r²SCAN gives NiCo3 (Pmm2, orthorhombic) a magnetic moment of 1.51 μB/atom.
r²SCAN predicts that Ir3Ge7-type trimolybdenum heptaantimonide has a magnetic moment of 0.00 μB/atom.
r2SCAN+rVV10 gives SmTlS2 (R-3m, rhombohedral) (remark: 4f moments left out) a magnetic moment of 0.00 μB/atom.
r²SCAN predicts that Ag8V (I4/mmm, tetragonal) (on the lattice of VPt8) has a magnetic moment of 0.38 μB/atom.
SCAN gives NiCo (R-3m, rhombohedral) a magnetic moment of 1.27 μB/atom. As measured, Co0.5Ni0.5 (alloy, fcc, Fm-3m) has a saturation moment per atom of 1.173 μB (298 K).
PBEsol gives TiNiSb (F-43m) a magnetic moment of 0.00 μB/atom.
r2SCAN+U gives Ti2AlO5 (Cmcm, orthorhombic) a magnetic moment of 0.12 μB/atom.
PBEsol predicts that calcium ferrate(VI) (CaFeO4) (I41/a, tetragonal) has a magnetic moment of 0.00 μB/atom.